Calculated properties

AgZnIn in F-43m | SG4 | cell volume V 246.8 Å³ | number of formula units Z 4
SiI₃ (hexaiododisilane) in R-3, no. 148 | PET-OMat-S+D3(BJ) (machine-learned potential) | cell volume V (hexagonal axes) 973.8 Å³ | number of formula units Z 6 | volume per atom 40.58 Å³
Hf-Au-Mg compound HfAu₂Mg in P4/mmm, no. 123 | SevenNet-l3i5 (machine-learned potential) | cell volume V (Z = 1) 75.95 Å³ | volume per atom 18.99 Å³
Ti₄N (titanium nitride) in Pm-3m, no. 221 | LAK | cell volume V 74.56 Å³ | number of formula units Z 1
TiNiSi₂ (titanium nickel silicide) in P4/mmm, no. 123 | DFT (PBE) | cell volume V (Z = 1) 51.39 Å³
NiO₈P₂Ti in R3, no. 146 | r2SCAN+U | cell volume V (hexagonal axes) 1287 Å³ | number of atoms in the cell 108 | volume per atom 11.92 Å³
L12 AuCu₃ | DFT (r2SCAN) | cell volume V 52.09 Å³ | number of atoms in the cell 4
GePb₃Sn₂ in P3m1, no. 156 | hybrid DFT (HSE06) | cell volume V 217.4 Å³ | number of formula units Z 1
Sr₂ZnN₂ (strontium zinc nitride) in I4/mmm, no. 139 | DFT (r2SCAN) | cell volume V 189.6 Å³ | number of atoms in the cell 10
LiPbI3 in R-3 | r2SCAN+rVV10 | cell volume V (hexagonal axes, 30 atoms) 1104 Å³ | volume per atom 36.79 Å³
HfZr₂TiN₄ (hafnium zirconium titanium nitride) in P-6m2, no. 187 | DFT (r2SCAN) | cell volume V 90.62 Å³ | number of formula units Z 1
Br₂Fr₃H in P-3m1, no. 164 | DFT (PBEsol) | cell volume V 262.3 Å³ | number of atoms in the cell 6
NaCa₂N₆ (sodium calcium nitride) in Immm, no. 71 | DFT (r2SCAN) | cell volume V 231.7 Å³ | number of formula units Z 2
Co₆Cs₂In₁₃Ni₉Sb₄ in R-3m, no. 166 | r2SCAN+rVV10 | cell volume V (hexagonal axes, 102 atoms) 2002 Å³ | volume per atom 19.63 Å³
GeLi₂MgSe₄ in Pmn2₁, no. 31 | r2SCAN+rVV10 | cell volume V (16 atoms) 382.2 Å³
C2H7N3Se2 in P-1 | rVV10 | cell volume V (28 atoms) 298.9 Å³
Mo-Al compound Mo₃Al₅ in P4/mmm, no. 123 | revTPSS | cell volume V (8 atoms) 120.3 Å³ | volume per atom 15.04 Å³
Ag-Cu-Al compound AgCuAl₄ in P4/mmm, no. 123 | MACE-MPA-0 (machine-learned potential) | cell volume V 110.5 Å³ | number of atoms in the cell 6
Ca₂NiO₆Sb in P-1, no. 2 | r2SCAN+U | cell volume V (20 atoms) 227.8 Å³
Hg₂CdZnSe₄ (mercury cadmium zinc selenide) in P-42m, no. 111 | r2SCAN+rVV10 | cell volume V (8 atoms) 216.4 Å³
SnTe₃ (tin telluride) in P4/nmm, no. 129 | mBEEF | cell volume V 249.7 Å³ | number of atoms in the cell 8
CsSc(SeO3)2 in Pnma | BEEF-vdW | cell volume V (40 atoms) 744.0 Å³ | volume per atom 18.60 Å³
PtThTe (platinum thorium telluride) in P4/nmm, no. 129 | DFT (PBE) | cell volume V (6 atoms) 159.2 Å³ | volume per atom 26.53 Å³
Mg₂CaCl₆ (magnesium calcium chloride) in C2/m, no. 12 | PET-OMat-S+D3(BJ) (machine-learned potential) | cell volume V (Z = 2) 429.7 Å³
Sc₃SnO₂ (scandium tin oxide) in P6₃/mmc, no. 194 | hybrid DFT (HSE06) | cell volume V (Z = 2) 175.6 Å³
Zr-Ir-Ga compound Zr₂IrGa₃ in Cm, no. 8 | DFT (r2SCAN) | cell volume V (12 atoms) 208.4 Å³
AsGd₂RbS₂ in P6₃/mmc, no. 194 | DFT (PBE) | cell volume V 334.0 Å³ | number of atoms in the cell 12
LiBiF6 in R-3 | DFT (r2SCAN) | cell volume V (hexagonal axes) 317.3 Å³ | number of atoms in the cell 24
C₄Ge₃Pb in Pm, no. 6 | DFT (PBEsol) | cell volume V (8 atoms) 117.1 Å³
Ba₂IKO₆ in Fm-3m, no. 225 | SevenNet-l3i5 (machine-learned potential) | cell volume V (40 atoms) 670.0 Å³
K₃In₂I₅ (potassium indium iodide) in C2/m, no. 12 | DFT (PBEsol) | cell volume V 835.6 Å³ | number of atoms in the cell 20 | volume per atom 41.78 Å³
Sr-Zn compound SrZn₁₃ in Fm-3c, no. 226 | DFT (PBEsol) | cell volume V 1735 Å³ | number of formula units Z 8